Computed values

r2SCAN+rVV10 predicts that Na2PbPaCl8 (No. 10) has a magnitude of ms(Pa) with SOC of 0.86 μ_B and a total ms (with SOC) of 0.93 μB per formula unit.